First-principles data

| compound | space group | system | theory | remark | result | experimental value |
|---|---|---|---|---|---|---|
| MgAu<sub>5</sub>As | P4/mmm, No. 123 | on the lattice of MgPt5As | DFT (r2SCAN) | doubtful | electronic density of states near the Fermi level (within about 0.2 eV) 0.249 states/eV per atom | - |
| NiZn<sub>2</sub>O<sub>4</sub> | Imma, No. 74 | -1.5% biaxial strain in the (010) plane | DFT (PBEsol) | - | strain energy 4.744 meV per atom; mean in-plane stress σ<sub>∥</sub> (positive = tensile) -4.363 GPa | - |
| bismite (Bi<sub>2</sub>O<sub>3</sub>) | - | - | DFT (r2SCAN) | - | shear modulus G 30 GPa; tensile modulus 77 GPa | Bi2O3 (β (tetragonal)): Young's modulus 90 GPa (490 nm film on fused quartz, (021) oriented, nanoindentation) |
| Ba<sub>5</sub>Hf<sub>4</sub>O<sub>13</sub> | I4/mmm, No. 139 | - | MACE-MPA-0 (machine-learned potential) | - | c<sub>44</sub> 67.24 GPa; Poisson's ratio (Voigt–Reuss–Hill average) 0.262; longitudinal sound velocity v<sub>l</sub> (polycrystalline) 5.610 km/s; polycrystalline transverse sound velocity 3.184 km/s; θ<sub>D</sub> from the mean sound velocity 421.9 K | - |
| Sc<sub>2</sub>HfZn<sub>6</sub> | P6/mmm, No. 191 | - | DFT (r2SCAN) | - | bulk modulus K 97 GPa | - |
| K<sub>3</sub>CrPu<sub>2</sub>S<sub>6</sub> | C2/m, No. 12 | - | DFT (r2SCAN) | - | V/N 25.1 A^3/atom | - |
| GeAsSe | C2/m, No. 12 | - | r2SCAN+rVV10 | - | hole eff. mass (b direction) 0.19 m_0; hole mass 21° off the a-axis 1.9 m_0; hole effective mass at 21° from the c* axis 2.6 m_0 | - |
| ZnSnAsP | R3m, No. 160 | p-type transport | r2SCAN with spin–orbit coupling | The undoped crystal's own electrons and holes change the coefficient by 10 μV/K or more up to 10¹⁹ per cm³ at 600 K and up to 10¹⁹ at 900 K, and the second set's often at heavier doping and lower temperature too. Those values, of which some even have their sign reversed, hang on the gap, and on giving electrons and holes the same relaxation time. r2SCAN usually makes a gap too narrow. HSE06 gives these bands a gap of 0.57 eV | maximum power factor per unit relaxation time (PF/τ) at 300 K 9.0 ×10¹⁰ W/(m K² s); maximum power factor per unit relaxation time (PF/τ) at 600 K 25 ×10¹⁰ W/(m K² s); maximum power factor per unit relaxation time (PF/τ) at 900 K 42 ×10¹⁰ W/(m K² s) | - |
| HfO2 | - | Ni migration by the interstitial mechanism, monoclinic, charge 0 | RPA+ on HSE06's orbitals | this method missed its lab check | migration barrier in the (1 0 0) plane 2.01 eV | - |
| HgZn<sub>4</sub>Se<sub>3</sub>Te<sub>2</sub> | Imm2, No. 44 | - | PET-OMat-S (machine-learned potential) | - | V/N 27.3 A^3/atom | - |
| ordered Mg<sub>0.5</sub>Zn<sub>0.5</sub>Se | P-4m2, No. 115 | at 3 GPa | DFT (PBEsol) | - | calculated E<sub>g</sub> 1.93 eV | - |
| TlPd<sub>3</sub>O<sub>4</sub> | Fm-3m, No. 225 | - | DFT (r2SCAN) | - | vibrational free energy at 50 K 62 meV per atom; vibrational free energy at 100 K 59 meV per atom; vibrational free energy at 200 K 46 meV per atom; vibrational free energy at 298 K 25 meV per atom; vibrational free energy at 600 K -74 meV per atom; vibrational free energy at 1000 K -261 meV per atom | - |
| CsPdCl<sub>3</sub> | Ibam, No. 72 | conduction-band electrons | HSE06 with spin–orbit coupling | - | maximum power factor per unit relaxation time (PF/τ) at 300 K 10 ×10¹⁰ W/(m K² s) | - |
| C<sub>21</sub>H<sub>13</sub>ClO | P-1, No. 2 | - | r2SCAN+rVV10 | - | V/N 9.9 A^3/atom | - |
| PaHfC<sub>2</sub> | R-3m, No. 166 | - | DFT (r2SCAN) | - | area-weighted mean surface energy from the Wulff construction 1.53 J m⁻²; equilibrium crystal shape (ECS) flatness 1; particle elongation (Gibbs–Wulff construction) 1.01; energy of formation for a particle 5 nanometres in size -0.585 eV atom⁻¹ | - |
| BiOI(001) [P4/nmm]/SrWO<sub>4</sub>(001) [I4<sub>1</sub>/a] | - | - | r2SCAN+rVV10 | - | separation work 0.328 J m⁻²; shortest film–substrate distance 3.35 Å; interface dipole Δ -0.339 eV | - |
| MoTe<sub>2</sub> | Cmce, No. 64 | - | r2SCAN+rVV10 | - | exfoliation energy 19.9 meV Å⁻²; E<sub>exf</sub> per atom 72 meV per atom; E<sub>exf</sub> (lower-energy stacking) 22.6 meV Å⁻²; monolayer IP 5.08 eV | - |
| RbCuPaTe<sub>3</sub> | Cmcm, No. 63 | - | r2SCAN+rVV10 shifted to the HSE06 gap | - | n (E ∥ a, λ = 589 nm) 2.94; n (E ∥ b, λ = 589 nm) 2.56; c-axis refractive index at 589 nm 2.95 | - |
| Cu<sub>2</sub>Al<sub>2</sub>TeSe<sub>3</sub> | C2, No. 5 | - | r2SCAN+rVV10 | - | heat of formation -0.64 eV atom⁻¹ | - |
| pyrite-type RuSe<sub>2</sub> | - | N<sub>Se</sub> defect | r2SCAN with HSE06 band edges | further charges may be stable | ZPL energy for hole capture by the -1 charge state 0.98 eV; lattice reorganization energy λ (h⁺ capture, initial q = -1) 0.28 eV; average phonon energy ⟨ħω⟩ for hole trapping at a defect of charge -1 19 meV; lower limit of the Huang-Rhys parameter for hole capture at q = -1 14.8; classical activation barrier to radiationless hole capture at a centre of charge -1 0.44 eV; free-to-bound emission peak (radiative hole capture, initial q = -1) 0.70 eV | - |
| Y<sub>2</sub>Al<sub>3</sub>Sn | Pmm2, No. 25 | - | DFT (r2SCAN) | - | electronic density of states at the Fermi level N(E<sub>F</sub>) 0.39 per eV per atom | - |
| HgSe | P4<sub>2</sub>/mnm, No. 136 | - | hybrid DFT (HSE06) | - | heat of formation -0.27 eV atom⁻¹ | HgSe (sphalerite, F-43m): formation enthalpy -58.6 kJ/mol |
| amorphous Ge22Sb20S39Se19 | - | - | r2SCAN with HSE06's shift | a learned potential made the glass; this method failed a lab check: Tauc gap, between like materials | calculated Tauc gap energy E<sub>T</sub> 1.543 eV | - |
| Zr<sub>3</sub>Se<sub>5</sub>Te | R3, No. 146 | - | N12 | doubtful: it includes the strain energy of another functional's geometry | heat of formation -1.18 eV atom⁻¹ | - |